DFT results

At the PET-OMat-S (machine-learned potential) level, Co3NiSi8 (cobalt nickel silicide) (I4/mmm) shows a unit cell volume (Z = 2) of 308.1 Å³ and a volume per atom of 12.84 Å³.
According to r2SCAN, K2Mo9N12 (potassium molybdenum nitride) (P-31m) has a unit cell volume (23 atoms) of 266.8 Å³.